[DFT (r2SCAN)] Ti3TeS5 (space group P3m1): net magnetization = 0.00 μB/atom
[r²SCAN+rVV10 shifted to the HSE06 gap] MnMoS4 (manganese molybdenum sulfide) (space group Cmm2): n∞ = 3.76, optical dielectric constant = 14.2, real part of the complex refractive index at 589 nm = 4.11, Δn(λ → ∞) = 0.953, optical birefringence at 589 nm = 1.308, absorption threshold for vertical transitions at α = 1 μm⁻¹ = 1.04 eV
[DFT (r2SCAN)] HfNiPt6 intermetallic (space group P4/mmm): highest spin moment in any atom-centred sphere = 1.14 μ_B
[r²SCAN+U+rVV10] SnVBr4 (tin vanadium bromide) (space group P2/m): ΔEf = -0.97 eV atom⁻¹